Calculated properties

crystal; space group; functional; result
FeIr(BO3)2; R-3; r²SCAN+U; volume of the unit cell (hexagonal axes, 30 atoms) 274.2 Å³
PaRu2Al; Fm-3m; DFT-r2SCAN; volume of the unit cell (Z = 4) 274.7 Å³
NaC4; Pmma; r²SCAN+rVV10; "volume of the unit cell 104.0 Å³; number of formula units Z 2"
AgNiY2; Amm2; DFT-HSE06; "volume of the unit cell 180.5 Å³; number of formula units Z 2; volume per atom 22.57 Å³"
FeMnV2; P4/mmm; DFT-PBE; "volume of the unit cell (Z = 1) 47.38 Å³; volume per atom 11.84 Å³"
CdS3SeZn3; P3m1; vdW-DF; "volume of the unit cell 193.9 Å³; number of formula units Z 1"
TaNbPd; P4/nmm; DFT-PBEsol; "volume of the unit cell 99.25 Å³; number of atoms in the cell 6"
AlIrTh; P-62m; DFT-PBEsol; "volume of the unit cell 181.2 Å³; number of formula units Z 3"
Mo3Si4; I4/mmm; r²SCAN+rVV10; "volume of the unit cell 190.5 Å³; number of atoms in the cell 14"
FeCrO3; R32; PET-OMat-S (machine-learned potential); "volume of the unit cell (hexagonal axes) 313.3 Å³; number of formula units Z 6"
Cu2Ga2Se3S; C2; r²SCAN+rVV10; "volume of the unit cell (16 atoms) 331.0 Å³; volume per atom 20.69 Å³"
Cu2Ga3Y; P6/mmm; AM05; "volume of the unit cell 95.40 Å³; number of atoms in the cell 6; volume per atom 15.90 Å³"
AsPS3; P2_1/c; PBE+D3(BJ); volume of the unit cell (20 atoms) 433.8 Å³
Mo2NbW; P2/m; revPBE; "volume of the unit cell 66.35 Å³; number of formula units Z 1"
Mg2YCo2; I4/mmm; MS0; "volume of the unit cell 192.4 Å³; number of atoms in the cell 10"
F7FeKZr; Cmcm; PBE+U; volume of the unit cell (40 atoms) 605.6 Å³